Simulation summary

According to DFT (r2SCAN), ZnTi4C2As [No. 187] has an imaginary part of the interband dielectric function at 0.5 eV of 91, an imaginary part of the interband dielectric function at 0.75 eV of 47, an imaginary part of the interband dielectric function at 1 eV of 31, an imaginary part of the interband dielectric function at 1.25 eV of 18, an imaginary part of the interband dielectric function at 1.5 eV of 17 and an imaginary part of the interband dielectric function at 2 eV of 15.
According to DFT (r2SCAN), Sc2ZnB6 [Pbam] has an imaginary part of the interband dielectric function at 3 eV of 11 and an imaginary part of the interband dielectric function at 5 eV of 8.3.
At the DFT (r2SCAN) level, CaLaRh2Al4 [Amm2] shows an imaginary part of the interband dielectric function at 0.5 eV of 80, an imaginary part of the interband dielectric function at 0.75 eV of 48, an imaginary part of the interband dielectric function at 1 eV of 35, an imaginary part of the interband dielectric function at 1.25 eV of 27, an imaginary part of the interband dielectric function at 1.5 eV of 18 and an imaginary part of the interband dielectric function at 2 eV of 12.
According to DFT (r2SCAN), Ag2MgBa2 [No. 127] has an imaginary part of the interband dielectric function at 3 eV of 5.8 and an imaginary part of the interband dielectric function at 5 eV of 2.6.
At the DFT (r2SCAN) level, ordered PdIn0.5Al0.5 [No. 4] shows an imaginary part of the interband dielectric function at 0.5 eV of 36, an imaginary part of the interband dielectric function at 0.75 eV of 51, an imaginary part of the interband dielectric function at 1 eV of 27, an imaginary part of the interband dielectric function at 1.25 eV of 27, an imaginary part of the interband dielectric function at 1.5 eV of 27 and an imaginary part of the interband dielectric function at 2 eV of 18.
According to r2SCAN+rVV10, RuCoS2 [No. 115] has an imaginary part of the interband dielectric function at 3 eV of 13 and an imaginary part of the interband dielectric function at 5 eV of 2.0.
According to DFT (r2SCAN), GaRh5La2B2 [No. 127] has an imaginary part of the interband dielectric function at 0.5 eV of 46, an imaginary part of the interband dielectric function at 0.75 eV of 38, an imaginary part of the interband dielectric function at 1 eV of 20, an imaginary part of the interband dielectric function at 1.25 eV of 14, an imaginary part of the interband dielectric function at 1.5 eV of 13 and an imaginary part of the interband dielectric function at 2 eV of 17.
At the DFT (r2SCAN) level, Ta3TiC4 [No. 221] shows an imaginary part of the interband dielectric function at 0.5 eV of 16, an imaginary part of the interband dielectric function at 0.75 eV of 9.0, an imaginary part of the interband dielectric function at 1 eV of 8.8, an imaginary part of the interband dielectric function at 1.25 eV of 8.0, an imaginary part of the interband dielectric function at 1.5 eV of 8.2 and an imaginary part of the interband dielectric function at 2 eV of 7.7.
At the DFT (r2SCAN) level, SnSc4GeC2 [No. 187] shows an imaginary part of the interband dielectric function at 0.5 eV of 3.6, an imaginary part of the interband dielectric function at 0.75 eV of 3.0, an imaginary part of the interband dielectric function at 1 eV of 5.6, an imaginary part of the interband dielectric function at 1.25 eV of 14, an imaginary part of the interband dielectric function at 1.5 eV of 24 and an imaginary part of the interband dielectric function at 2 eV of 18.
According to DFT (r2SCAN), erbium monosilicide [No. 62] has an imaginary part of the interband dielectric function at 3 eV of 15 and an imaginary part of the interband dielectric function at 5 eV of 10.
According to DFT (r2SCAN), TiSmGe [No. 139] has an imaginary part of the interband dielectric function at 0.5 eV of 22, an imaginary part of the interband dielectric function at 0.75 eV of 21, an imaginary part of the interband dielectric function at 1 eV of 20, an imaginary part of the interband dielectric function at 1.25 eV of 17, an imaginary part of the interband dielectric function at 1.5 eV of 18 and an imaginary part of the interband dielectric function at 2 eV of 18.
According to DFT (r2SCAN), AlPt2Mg4Ge [No. 187] has an imaginary part of the interband dielectric function at 0.5 eV of 13, an imaginary part of the interband dielectric function at 0.75 eV of 23, an imaginary part of the interband dielectric function at 1 eV of 17, an imaginary part of the interband dielectric function at 1.25 eV of 15, an imaginary part of the interband dielectric function at 1.5 eV of 14 and an imaginary part of the interband dielectric function at 2 eV of 21.